Computed values

## GaInCu2Te4 (space group I-42m)
GW (G0W0 from HSE06) results
Z(VBM): 0.76
QP weight at the CBM: 0.78

## BaCuTeF (space group P4/nmm)
GW (G0W0 from r2SCAN) results
Z(VBM): 0.75
QP weight at the CBM: 0.79

## TiSrN2 (space group P4/nmm)
GW (G0W0 from r2SCAN) results
Z(VBM): 0.75
QP weight at the CBM: 0.75

## LaSeF (space group P63/mmc)
GW (G0W0 from r2SCAN) results
Z(VBM): 0.79
QP weight at the CBM: 0.80